Computed values

NbMnRuIr in No. 216; PBEsol; B0 246 GPa
CuGaTeSe in I212121, (101) surface, ending in Te over Ga, from the bulk band edges; HSE06; E_vac − E_VBM 5.28 eV
FeIr3 in No. 123; r2SCAN; imaginary part of the interband dielectric function at 3 eV 22; imaginary part of the interband dielectric function at 5 eV 7.4
Al19CrO30 in No. 1; r2SCAN+U (remark: without LO-TO splitting); highest phonon wavenumber at q = 0 (without LO–TO splitting) 888 cm^-1
strontium hexafluoroplumbate (SrPbF6) in No. 225; r2SCAN; average Bader volume of Sr 17.8 Å3; average Bader volume of Pb 12.9 Å3; average Bader volume of F 18.1 Å3
BaAg2SiS4 in No. 121; r2SCAN+rVV10 (remark: without LO-TO splitting); highest phonon wavenumber at q = 0 (without LO–TO splitting) 515 cm^-1
lutetium oxybromide (LuOBr) in No. 129, at 300 K; r2SCAN+rVV10; median mean free path of heat-carrying phonons 8.6 nm; v_median of heat-carrying phonons 2.2 km/s; τ_median of heat-conducting phonons 5.1 ps
chalcopyrite AgInTe2(001)/TiO2(100) (P42/mnm) heterointerface; r2SCAN+rVV10 with HSE06 band edges; valence-band edge of AgInTe2 above that of TiO2 2.03 eV; conduction-band edge of AgInTe2 above that of TiO2 -0.551 eV
Mg3PdAl3Sn2 in No. 189; r2SCAN; real dielectric function ε1(633 nm) -2.6; imaginary part of the dielectric function at 633 nm 38
TaGa2 in No. 63; r2SCAN; ρλ along the worst axis 25.7 ×10⁻¹⁶ Ω m²
Mg5PtV12O36 in P-1, (21-1) surface; r2SCAN (remark: perhaps lowered by a distortion); E_surf 0.99 J/m^2
Ca2RuCu3Ga4 in P-4m2; r2SCAN; spectral reflectance R(λ) at 450 nm 59 %; spectral reflectance R(λ) at 550 nm 65 %; spectral reflectance R(λ) at 633 nm 69 %; spectral reflectance R(λ) at 650 nm 68 %